Computed values

| Compound | Space group | Theory | Result |
|---|---|---|---|
| Ta2Al3 | No. 139 | GGA-PBEsol | unit cell volume (10 atoms) 163.7 Å³ |
| B1 HfN | - | r²SCAN | cell volume (8 atoms) 92.64 Å³; volume per atom 11.58 Å³ |
| Ba3V2O8 | No. 166 | r²SCAN | cell volume V (hexagonal axes) 619.7 Å³; number of formula units Z 3; volume per atom 15.89 Å³ |
| C6H8In2O4 | No. 2 | SevenNet-l3i5+D3(BJ) (machine-learned potential) | cell volume V (20 atoms) 213.4 Å³; volume per atom 10.67 Å³ |
| Pd3Ag | No. 25 | PET-OMAD-S (machine-learned potential) | cell volume V 60.15 Å³; number of formula units Z 1 |
| Sr2ScO3Cl | No. 129 | MACE-MPA-0 (machine-learned potential) | volume of the unit cell 241.6 Å³; number of formula units Z 2; volume per atom 17.25 Å³ |
| TiAg2In | No. 225 | r2SCAN-L | volume of the conventional unit cell 291.8 Å³; number of formula units Z 4; volume per atom 18.24 Å³ |
| Li3Sn | R-3m | r²SCAN | unit cell volume (hexagonal axes, 48 atoms) 859.7 Å³; volume per atom 17.91 Å³ |